According to r²SCAN, Ti<sub>2</sub>Ge<sub>3</sub>C<sub>5</sub> (P3m1) has a D<sub>calc</sub> of 5.002 g/cc, a nearest-neighbor distance averaged over all atoms of 1.993 Å, an a-axis length of 3.285 Å, a c lattice constant of 13.28 Å and an average distance from the Ge site to its 4 nearest neighbors of 1.997 Å. According to PET-OMat-S (machine-learned potential), KSc2I6 (P-31m) has a mean atomic volume of 44.2 A^3/atom. At the HSE level, Sn<sub>3</sub>Zn<sub>2</sub>O<sub>8</sub> (P6<sub>3</sub>mc) shows a high-frequency dielectric constant of 3.76, a RI of 1.94, a birefringence magnitude of 0.159, a reflectance in the transparent region below the gap of 0.102 and an electronic polarizability of 18.0 Å³ per formula unit. At the r²SCAN level, CrBa<sub>3</sub>S<sub>5</sub> (P6<sub>3</sub>/mcm) shows a free-carrier plasma frequency of 2.60 eV, a Fermi velocity v<sub>F</sub> (rms) of 9.86 ×10⁵ m/s, a product of electrical resistivity ρ and carrier mean free path λ of 71.3 ×10⁻¹⁶ Ω m², a min. plasma freq. of 0.02 eV, a maximum plasma frequency of 4.51 eV and a resistivity × MFP along the best axis of 23.8 ×10⁻¹⁶ Ω m². At the HSE level, the (101) surface of CdZnSn2As4 (I-4) (ending in half a plane of As over Zn, As and Sn, from the bulk band edges) shows an E<sub>vac</sub> − E<sub>VBM</sub> of 4.89 eV. According to r²SCAN+rVV10, RuMnSe<sub>2</sub> (P-4m2) (T = 300 K) (remark: metallic, and in good metals electrons carry most of the heat; the lattice part leaves out scattering by electrons, so may be too high) has a grain-interior phonon thermal conductivity parallel to a at 100 nm grain size of 7.7 W/m·K, a b-axis κ<sub>ph</sub> within one 100 nm crystallite of 7.7 W/m·K and a single-grain lattice thermal conductivity κ<sub>l</sub> (c axis, 100 nm grain) of 0.96 W/m·K. At the r²SCAN+rVV10 level, Cd<sub>2</sub>Ca<sub>2</sub>KSb<sub>3</sub> (Pnma) shows an energy separation ΔE to the next valence band of 0.00 eV. As measured, ZnS (cubic, F-43m) has an electronic permittivity of 5.13. As measured, ZnS (wurtzite, P63mc) has a size of the birefringence of 0.02. As measured, ZnS (zincblende, F-43m) has a refractive index of 2.37 (average index). According to r²SCAN, ZnS (P3m1) has a high-frequency dielectric constant of 5.42, an ε<sub>0</sub> − ε<sub>∞</sub> of 3.08, a RI of 2.33, a birefringence magnitude of 0.004, a reflectance in the transparent region below the gap of 0.159 and an electronic polarizability of 5.57 Å³ per formula unit. At the r²SCAN level, InPt<sub>4</sub>Sr<sub>2</sub>Ge<sub>3</sub> (P-4m2) shows a mean atomic volume of 20.5 A^3/atom. According to r²SCAN, GaTi<sub>4</sub>SiC<sub>2</sub> (P-6m2) has an interband contribution to ε<sub>2</sub> at 0.5 eV of 44, an interband contribution to ε<sub>2</sub> at 0.75 eV of 33, an interband contribution to ε<sub>2</sub> at 1 eV of 28, an interband contribution to ε<sub>2</sub> at 1.25 eV of 26, an interband contribution to ε<sub>2</sub> at 1.5 eV of 27 and an interband contribution to ε<sub>2</sub> at 2 eV of 18. At the rVV10 level, Zn<sub>2</sub>P<sub>2</sub>Se<sub>5</sub>S (P1) shows a bulk elastic modulus of 32 GPa. At the EAM (force field) level, CuPt<sub>2</sub>Ta (I4/mmm) (remark: doubtful: it relaxed to a cell whose proportions differ from the given one's by over 8%) shows a Hill-averaged shear modulus G<sub>H</sub> of 47.89 GPa, a Hill-averaged Young's modulus of 133.6 GPa, an elastic stiffness c11 of 250.5 GPa, an elastic stiffness c12 of 224.5 GPa, an elastic stiffness c13 of 190.1 GPa and an elastic stiffness c33 of 218.6 GPa. According to r²SCAN+U, Mg14FeVO16 (Pmmm) has an energy above hull (E<sub>hull</sub>) of 31 meV atom⁻¹ and a D<sub>calc</sub> of 3.87 g/cc. At the GGA-PBEsol level, Ru<sub>3</sub>Si<sub>2</sub>B<sub>2</sub> (Cmmm) shows an electronic DOS in a window of about ±0.2 eV centered on the Fermi energy of 0.486 states/eV per atom. According to GGA-PBEsol, a (100)-oriented surface of Ga<sub>3</sub>RhCa (I4mm) (6.3 Å thick film) has a surface energy γ of 1.09 J/m^2. At the r²SCAN+rVV10 level, Ag<sub>2</sub>NaCsSe<sub>2</sub> (P-3m1) shows an energy above hull (E<sub>hull</sub>) of 22 meV atom⁻¹, an E<sub>coh</sub> per atom of 3.04 eV atom⁻¹ and a D<sub>calc</sub> of 5.62 g/cc. According to r²SCAN, Li6NI2Br (I4/m) has an average Li Bader charge of 0.89 e, an average N Bader charge of -2.49 e, an average I Bader charge of -0.95 e and an average Br Bader charge of -0.95 e. At the r²SCAN shifted to the HSE06 gap+SOC level, W3MoTe4Se4 (P3m1) shows a calculated excess of the optical onset over the energy gap of 0.64 eV, a direct absorption onset at α = 10 μm⁻¹ of 1.71 eV, a direct-transition absorption coefficient α(589 nm) of 23 per μm and a η<sub>max</sub> of an ideal 0.5 μm thick solar cell (direct transitions only) of 13.3 %. According to r²SCAN+rVV10, Bi<sub>2</sub>Sn<sub>6</sub>Pd (P-62m) has a lightness (L*) of 90, a CIELAB a* of 1, a CIELAB b* of 0.00 and a CIE 1976 a,b chroma of 1. According to r²SCAN, PdScLiGe (F-43m) has a mean atomic volume of 15.3 A^3/atom. At the r²SCAN+rVV10 level, trigonal Pr<sub>2</sub>O<sub>2</sub>S (01-11) grown on cubic Si (100) shows a minimum atom–atom distance between film and substrate of 1.70 Å and an interface dipole (ID) of -2.05 eV. At the r²SCAN+rVV10 level, IrNaCl<sub>6</sub> (C2/c) shows a largest sphere-integrated spin magnetisation of 0.78 Bohr magnetons and an energy of the lowest competing magnetic order relative to the lowest altermagnetic order of -25 meV per magnetic atom. At the r²SCAN level, PtRhLaGe<sub>2</sub> (P4/nmm) (remark: metallic, and in good metals electrons carry most of the heat) shows a Pugh's ratio B/G of 2.43, a longitudinal elastic wave velocity (v<sub>l</sub>) of 4.62 km/s, a shear wave velocity of 2.38 km/s, a mean sound velocity v<sub>m</sub> of 2.67 km/s, a θ<sub>D</sub> of 298 K and an amorphous limit of the lattice thermal conductivity of 0.73 W/m·K. At the GGA-PBEsol level, CoAg5 (P4/mmm) shows a mean atomic volume of 15.6 A^3/atom.